Simulation summary

| compound | symmetry | case | functional | remark | enthalpy of solution from the pure element [eV] |
|---|---|---|---|---|---|
| Ta3S2 | Aem2 | dilute O on the S site | r²SCAN | with a chemical potential of -2.18 eV for the replaced atom | -3.88 |
| Nb5N6 | P6_3/mcm | dilute Cu solute | r²SCAN | it replaces Nb; with a chemical potential of -1.92 eV for the replaced atom | 0.66 |